Simulation summary

compound; symmetry; method; mean Al Bader volume [Å³]; mean Ge Bader volume [Å³]; mean O Bader volume [Å³]
Al2GeO4; Ama2, no. 40; r2SCAN; 3.6; 20.2; 17.2